Calculated properties

- ordered In₀.₂₅Al₀.₇₅N [Pm, no. 6]: PBEsol unit-cell volume (8 atoms) 92.89 Å³, volume per atom 11.61 Å³